DFT results

DFT (PBEsol) predicts that Ca₂NiRhH₆ (Fm3̄m) has a density ρ of 4.60 g/cm3 and an electronic DOS g(E_F) of 0.16 per eV per atom.